Calculated properties

| compound | symmetry | case | functional | ħω_p (Drude) [eV] | observed |
|---|---|---|---|---|---|
| In4NbMoS4 | Pm | wavelength: 633, thickness: 10 | r2SCAN, from the optical spectrum | 5.92 | - |
| hexagonal ScPt2Al | #194 | - | r2SCAN, from the optical spectrum | 4.75 | - |
| K2Ag3BH4 | P-3 | - | r2SCAN+rVV10, from the optical spectrum | 4.42 | - |
| PdTeSe | P3m1 | - | r2SCAN+rVV10, from the optical spectrum | 5.04 | - |
| monoclinic Y4NiCu3Si4 | #6 | - | r2SCAN, from the optical spectrum | 2.52 | - |
| tetragonal copper(II) selenide (CuSe) | #129 | wavelength: 633, thickness: 10 | r2SCAN, from the optical spectrum | 4.57 | - |
| cubic TlBa2BiO6 | #225 | wavelength: 633, thickness: 200 | PBEsol, from the optical spectrum | 1.58 | - |
| orthorhombic ScPtAl | #62 | wavelength: 633, thickness: 10 | PBE, from the optical spectrum | 3.59 | - |
| hexagonal vanadium disilicide | - | - | r2SCAN, from the optical spectrum | 2.82 | plasma energy 2.75 eV (optical) |
| hexagonal BaCu2Ga | #194 | - | r2SCAN+rVV10, from the optical spectrum | 5.13 | - |
| orthorhombic Sc3NiC4 | #71 | wavelength: 550, thickness: 10 | r2SCAN, from the optical spectrum | 2.65 | - |
| cubic CaMgTl2 | #225 | wavelength: 555, thickness: 10 | PBEsol, from the optical spectrum | 5.14 | - |